r²SCAN+D3(BJ) run on TaVSe4 (P2/m, #10) finished: unit cell volume (Z = 1) = 130.1 Å³
GAM run on CuAgGaAlO4 (I-4, #82) finished: unit cell volume (Z = 2) = 210.8 Å³